Simulation summary

## Cu1 In1 Th1 (F-43m, #216)
DFT (r2SCAN) results
electrons per atom (filled shells, In 5s): 1.2
band centre from the Fermi level (filled shells, In 5s): -5.46 eV
electrons per atom (filled shells, In 5p): 2.3
band centre from the Fermi level (filled shells, In 5p): -1.69 eV

## C2 Cd1 In1 Zr4 (P-6m2, #187)
PET-MAD-S 1.6 (machine-learned potential) results
volume: 18.4 Å³ per atom

## Ce1 N1 Sb1 Zn1 (P4/nmm, #129)
DFT (r2SCAN) results
energy above hull: 0.0 meV/atom
cohesive energy: 4.21 eV/atom
density: 7.00 g/cm³
formation energy with spin-orbit coupling: -1.018 eV/atom

## Zr5VC6 (P-3m1), on the lattice of Ta5VC6
HSEsol results
calculated band gap: 0.00 eV

## Bi14 O36 Se5 (C2, #5), holes in the valence band
r²SCAN with spin–orbit coupling results
remark: The holes are so heavy that they may hop rather than move in bands, which the calculation assumes
highest power factor over relaxation time (300 K): 2.8 ×10¹⁰ W/(m K² s)
highest power factor over relaxation time (600 K): 3.6 ×10¹⁰ W/(m K² s)
highest power factor over relaxation time (900 K): 4.1 ×10¹⁰ W/(m K² s)

## Cu8Ge2As (Immm)
DFT (r2SCAN) results
states at the Fermi level per eV per atom of its element (Cu 3d): 0.10
states at the Fermi level per eV per atom of its element (Ge 4s): 0.070
states at the Fermi level per eV per atom of its element (Ge 4p): 0.44
states at the Fermi level per eV per atom of its element (As 4s): 0.059
states at the Fermi level per eV per atom of its element (As 4p): 0.37

## Mg1 Te3 Zn2 (Cc, #9), Zn_{Te} defect, site 4a at 0.37 0.24 0.63
hybrid DFT (HSE06) results
transition level above valence band (-1/-2): 2.13 eV
transition level below conduction band (-1/-2): 0.46 eV

## Ag1 F32 Sr3 Y8 (Cm, #8)
r²SCAN0 results
remark: the magnetic order is undecided
largest atomic moment: 0.66 μB
magnetisation: 0.02 T

## AgAuNiSn (P3m1), at 5 GPa
AM05 results
remark: doubtful
mean Fermi velocity: 5.931 10⁵ m/s

## Ag2Ga2Te3Se (C2), Ga on Ag's site
r²SCAN+rVV10 with HSE06 band edges results
remark: further charges may be stable
emission width at 300 K (hole capture at charge +1): 0.33 eV

## Al1 B2 Mg2 Rh5 (P4/mbm, #127)
r²SCAN with spin–orbit coupling results
remark: The undoped crystal's own electrons and holes change the coefficient by 10 μV/K or more up to 10²¹ per cm³ at 300 K, up to 10²¹ at 600 K and up to 10²¹ at 900 K, and the second set's often at heavier doping and lower temperature too. Those values hang on the overlap, and on giving electrons and holes the same relaxation time. r2SCAN can close a real gap
undoped Seebeck coefficient with scattering by density of states (300 K): 7 μV/K
undoped Seebeck coefficient with scattering by density of states (600 K): 9 μV/K
undoped Seebeck coefficient with scattering by density of states (900 K): 13 μV/K

## C6H9N3S3 (P63/m)
r²SCAN+rVV10 results
mean phonon frequency (C): 774 cm-1
mean phonon frequency (H): 1625 cm-1
mean phonon frequency (N): 684 cm-1
mean phonon frequency (S): 302 cm-1

## I3 La3 P1 (I4_132, #214)
r²SCAN+rVV10 results
formation energy: -1.71 eV per atom

## Mg1 Pd2 Pt1 (P4/mmm, #123)
LAK results
remark: doubtful: it includes the strain energy of another functional's geometry
formation energy: -0.45 eV per atom

## CdI2-type MgI2 (P-3m1)
r²SCAN+rVV10 results
rms displacement at 298 K (Mg, c): 0.165 Å
rms displacement at 298 K (Mg, perpendicular to c): 0.130 Å
rms displacement at 298 K (I, c): 0.140 Å
rms displacement at 298 K (I, perpendicular to c): 0.127 Å

## Ga2 P4 Sr3 (C2/c, #15), V_{Ga} defect, in the growth that favours it most
r²SCAN with HSE06 band edges results
formation energy with Fermi level at valence band top (charge -3): 4.47 eV

## Pt1 Rh1 Zr6 (I4/mmm, #139)
DFT (r2SCAN) results
electrons per atom (filled shells, Zr 4d): 3.1
band centre from the Fermi level (filled shells, Zr 4d): -1.64 eV
electrons per atom (filled shells, Rh 4d): 8.3
band centre from the Fermi level (filled shells, Rh 4d): -2.80 eV
electrons per atom (filled shells, Pt 5d): 8.9
band centre from the Fermi level (filled shells, Pt 5d): -4.16 eV

## Zr2Se (P63/mmc)
CHGNet 0.3.0 (machine-learned potential) results
lowest optical phonon at the zone centre (negative if imaginary): 28.24 cm⁻¹

## Eu2BiNbO6 (C2/m)
DFT (r2SCAN) results
volume: 14.6 Å³ per atom

## Cu(HSO4)2 (P21/c)
DFT (PBEsol) results
largest atomic moment: 0.64 μB
magnetisation: 0.08 T
lead of parallel spins over the best other order: 1 meV per magnetic atom

## Ag1 Al2 As1 Se2 (I-4m2, #119)
DFT (r2SCAN) results
lowest optical phonon at the zone centre (negative if imaginary): 41.19 cm⁻¹
mean electronic relative permittivity: 6.702
long-wavelength refractive index (mean over directions): 2.589

## As3 Ga5 N1 Sb1 (R3m, #160)
DFT (PBEsol) results
density of states within about 0.2 eV of the Fermi level: 0.088 states/eV per atom

## C12H23BrO3 (P-1, #2)
hybrid DFT (HSE06) results
calculated band gap: 5.70 eV

## C15H18N2O4S (P-1)
r²SCAN+rVV10 results
distance to the next valence band: 0.00 eV

## In1 Se2 Y1 (R3m, #160)
r²SCAN and r²SCAN+rVV10 results
largest Pockels coefficient: 9.12 pm/V
largest n3r: 220 pm/V
largest n3r over the permittivity along the field: 9.10 pm/V

## Al7 Cr1 (Fm-3m, #225)
DFT (r2SCAN) results
mean Bader charge (Cr): -0.01 e
mean Bader charge (Al): 0.00 e

## Ag2 S1 Sn1 Te3 Zn1 (Cm, #8)
HSE06 with spin–orbit coupling results
undoped Seebeck coefficient (third, 300 K): -422 μV/K
undoped Seebeck coefficient (third, 600 K): -241 μV/K
undoped Seebeck coefficient (third, 900 K): -176 μV/K

## Ba2 Fe2 O13 Ti4 (C2/m, #12)
r²SCAN+U results
elastic constant (C11): 169 GPa
elastic constant (C12): 114 GPa
elastic constant (C13): 89.7 GPa
elastic constant (C22): 293 GPa
elastic constant (C23): 101 GPa
elastic constant (C33): 255 GPa

## B2 CoFe, -1% biaxial strain in the (111) plane
hybrid DFT (HSE06) results
net magnetic moment: 2.49 μB per atom
measured: unstrained CoFe (CuZn type, Pm-3m): saturation moment per atom = 2.35 μB (0 K, ordered state)

## Ca3CoN3 (P63/m)
Boltzmann equation in r²SCAN results
remark: without scattering by spins
ratio of the best direction's lattice thermal conductivity to the worst's at 300 K by the Boltzmann equation in r2SCAN: 1.43
lattice thermal conductivity in its worst direction at 300 K by the Boltzmann equation in r2SCAN: 7.37 W/(m K)
mean lattice thermal conductivity in r2SCAN at 300 K: 8.44 W/(m K)

## Cr1 P2 W1 (Pmc2_1, #26)
DFT (r2SCAN) results
resistivity times mean free path along worst axis: 34.4 ×10⁻¹⁶ Ω m²

## CaLa2Ir (R3m), Sr substituting for La (site 1 of 2), 1 in 14
DFT (PBEsol) results
density of states within about 0.4 eV of the Fermi level: 1.000 states/eV per atom